First-principles data

| compound | space group | theory | remark | result |
|---|---|---|---|---|
| CuInAlTe4 | P21 | r2SCAN+rVV10 | - | volume of the unit cell 1730 Å³; number of formula units Z 8; volume per atom 30.90 Å³ |
| Mn3Sb | Cmcm, No. 63 | PBEsol | doubtful: it relaxed to a cell whose proportions differ from the given one's by over 8% | volume of the conventional unit cell (Z = 4) 223.4 Å³ |
| CsSiTe3 | P-1, No. 2 | PBEsol | - | cell volume V (Z = 2) 379.2 Å³ |
| ZnAlSbSe | R3m, No. 160 | MACE-MPA-0 (machine-learned potential) | - | cell volume (hexagonal axes) 324.1 Å³; number of formula units Z 3 |
| purple plague (AuAl2) | Fm-3m | PBEsol | - | unit cell volume (Z = 4) 216.1 Å³ |
| ZnAl2SiN4 | Pmn21, No. 31 | HSE06 | - | volume of the unit cell 165.4 Å³; number of formula units Z 2 |
| TaNb2W2Mo | Cmmm, No. 65 | r²SCAN | - | cell volume 200.8 Å³; number of atoms in the cell 12; volume per atom 16.73 Å³ |
| bcc niobium metal | - | LDA | - | cell volume (2 atoms) 34.38 Å³; volume per atom 17.19 Å³ |
| Ni2InGe | P21/m, No. 11 | r2SCAN+rVV10 | - | volume of the conventional unit cell (8 atoms) 119.8 Å³ |
| Ba2AgAuO4 | C2/m | CAM-B3LYP | - | conventional cell volume (Z = 2) 289.6 Å³ |
| NHCl4 | P-1, No. 2 | r2SCAN+D4 | - | volume of the conventional unit cell (12 atoms) 270.1 Å³ |
| Lu2AsBi | R-3m, No. 166 | HISS+SOC | - | volume of the unit cell (hexagonal axes, 12 atoms) 313.2 Å³; volume per atom 26.10 Å³ |
| Ag2CuBi | P3m1 | RPBE | - | unit cell volume (Z = 1) 85.98 Å³ |
| cubic dicalcium silicide | - | r2SCAN+rVV10 | - | unit cell volume (12 atoms) 364.0 Å³ |
| TbZnSn2 | P4/nmm, No. 129 | r²SCAN | - | unit cell volume 185.7 Å³; number of formula units Z 2 |
| NaLi2P | R3m | MACE-MPA-0 (machine-learned potential) | - | unit cell volume (hexagonal axes, 12 atoms) 235.8 Å³; volume per atom 19.65 Å³ |